Within DFT (r2SCAN), Mg7Ag (Fm-3m) is found to have an average partial charge on magnesium by Bader partitioning of 0.34 e and an average partial charge on silver by Bader partitioning of -2.38 e.

Rb4Mn3Cl10 (I4/mmm) was studied in r2SCAN+U+rVV10, where its average partial charge on rubidium by Bader partitioning equals 0.88 e, its average partial charge on manganese by Bader partitioning equals 1.46 e and its average partial charge on chlorine by Bader partitioning equals -0.79 e.

Within r2SCAN+rVV10, C20H18 (P-1) is found to have an average partial charge on carbon by Bader partitioning of -0.03 e and an average partial charge on hydrogen by Bader partitioning of 0.04 e.

AsTeO5 (C2/c) was studied in DFT (r2SCAN), where its average partial charge on arsenic by Bader partitioning equals 2.84 e, its average partial charge on tellurium by Bader partitioning equals 3.01 e and its average partial charge on oxygen by Bader partitioning equals -1.17 e.